[r2SCAN meta-GGA] SrCu7F12 (space group Im-3): unit cell volume (Z = 2) = 474.4 Å³
[MACE-MPA-0 (machine-learned potential)] ordered In0.5Ga0.5AlO3 (space group Cm, no. 8): unit cell volume (20 atoms) = 225.6 Å³
[BLYP] Ir2CuAl (space group P4mm, no. 99): unit cell volume (Z = 1) = 57.17 Å³
[DFT (PBEsol)] FeNi (space group Pm-3m, no. 221): unit cell volume (2 atoms) = 22.12 Å³
[HSE06+D3] Cu2SnCl6 (space group R-3, no. 148): unit cell volume (hexagonal axes) = 653.4 Å³, number of atoms in the cell = 27
[BEEF-vdW] In4Sn4Bi3Sb (space group P-43m, no. 215): unit cell volume = 427.5 Å³, number of formula units Z = 1, volume per atom = 35.63 Å³
[DFT (PBEsol)] InGa2AlP2As2 (space group Fmm2): unit cell volume = 725.3 Å³, number of formula units Z = 4
[DFT (PBEsol)] TiNi2Pb (space group Fm-3m, no. 225): unit cell volume (16 atoms) = 230.7 Å³, volume per atom = 14.42 Å³